| formula | space group | method | remark | result |
|---|---|---|---|---|
| TlOBr | C2/m | r2SCAN+rVV10 | - | unit cell volume 503.8 Å³; number of formula units Z 8 |
| NdIr2 | Fd-3m | r2SCAN+D3 | - | unit cell volume 441.8 Å³; number of formula units Z 8 |
| La2Ti2O7 | P21 | HSEsol | - | volume of the unit cell 542.1 Å³; number of formula units Z 4 |
| C9H7NO | P21/c, no. 14 | r2SCAN+rVV10 | - | cell volume V (72 atoms) 694.8 Å³ |
| γ-GaSe | R3m | PBE+D3(BJ) | - | cell volume V (hexagonal axes) 293.0 Å³; number of formula units Z 6 |
| YMgNpO6 | P-31c, no. 163 | r²SCAN | - | unit cell volume 238.5 Å³; number of atoms in the cell 18 |
| HfNb2N3 | I4/mmm, no. 139 | GGA-PBEsol | - | conventional cell volume (12 atoms) 130.0 Å³ |
| TaPt2Cu | Pmmm | r²SCAN | - | unit-cell volume (4 atoms) 59.44 Å³; volume per atom 14.86 Å³ |
| Nb6Ru7 | R-3m | GGA-PBEsol | - | unit-cell volume (hexagonal axes) 606.9 Å³; number of formula units Z 3; volume per atom 15.56 Å³ |
| Xe | P63/mmc, no. 194 | r2SCAN+D3(BJ) | - | unit cell volume 122.3 Å³; number of atoms in the cell 2; volume per atom 61.13 Å³ |
| Sr2Ti2O5 | Pmmm, no. 47 | GGA-PBEsol | - | cell volume V 117.6 Å³; number of atoms in the cell 9 |
| AgAuHgP2 | Cmcm, no. 63 | r2SCAN+rVV10 | - | volume of the conventional unit cell 420.6 Å³; number of formula units Z 4; volume per atom 21.03 Å³ |
| SnGe3(SeO3)8 | P21/c, no. 14 | r2SCAN+rVV10 | - | cell volume (72 atoms) 967.0 Å³ |
| Ag2S3 | Fdd2, no. 43 | HSE06 | - | cell volume (40 atoms) 1026 Å³; volume per atom 25.65 Å³ |
| TbNbSi | P4/nmm, no. 129 | PET-OMat-S (machine-learned potential) | - | unit cell volume 126.3 Å³; number of atoms in the cell 6 |
| HoNi2RuB2 | Cmmm | GGA-PBEsol | - | cell volume (Z = 2) 136.2 Å³; volume per atom 11.35 Å³ |
| ZrPd3 | Pm-3m, no. 221 | r²SCAN | - | cell volume V 64.09 Å³; number of atoms in the cell 4; volume per atom 16.02 Å³ |
| ZrIn3 | I4/mmm, no. 139 | LDA | - | cell volume V 167.5 Å³; number of atoms in the cell 8 |
| Cu3Ta4S8 | R3m, no. 160 | GGA-PBE | - | unit cell volume (hexagonal axes) 782.1 Å³; number of atoms in the cell 45 |
| BaSrSn | F-43m, no. 216 | PET-OMAD-S (machine-learned potential) | - | volume of the conventional unit cell 532.2 Å³; number of atoms in the cell 12; volume per atom 44.35 Å³ |
| GaS | C2/m, no. 12 | r2SCAN+rVV10 | - | unit cell volume (Z = 12) 522.2 Å³ |
| HfMo2O8 | P-3m1, no. 164 | r2SCAN+rVV10 | - | unit-cell volume (Z = 1) 168.7 Å³ |
| Fr2NpBr6 | Fm-3m, no. 225 | r2SCAN+rVV10 | - | unit-cell volume 1356 Å³; number of formula units Z 4 |
| L12 Pt3Fe | Pm-3m, no. 221 | PW91 | not the ground state | cell volume (4 atoms) 59.81 Å³ |